1. KLiH2O2 [Amm2]: SevenNet-l3i5 (machine-learned potential) cell volume V 152.3 Å³, number of formula units Z 2